DFT results

rhombohedral palladium fluoride PdF3 (R-3c); r²SCAN; states at the Fermi level 0.15 per eV per atom
tetragonal Eu-Fe-Al compound EuFe4Al8 (I4/mmm); r²SCAN; states at the Fermi level 0.57 per eV per atom
monoclinic Ni-Rh-Pt compound NiRh3Pt (C2/m); r²SCAN; states at the Fermi level 1.32 per eV per atom
monoclinic Mg-Ag-Au compound MgAg2Au2 (C2/m); r²SCAN; states at the Fermi level 0.27 per eV per atom
hexagonal Hf-Zr compound Hf4Zr3 (P63/m); r²SCAN; states at the Fermi level 0.71 per eV per atom
hexagonal Ba-Zn-Sn compound BaZnSn (P-6m2); r²SCAN; states at the Fermi level 0.29 per eV per atom
tetragonal strontium palladium copper germanide Sr2PdCu4Ge3 (P-4m2); r²SCAN; states at the Fermi level 0.39 per eV per atom
orthorhombic Ce-Rh-Bi compound Ce2Rh3Bi5 (Cmc21); r²SCAN; states at the Fermi level 0.45 per eV per atom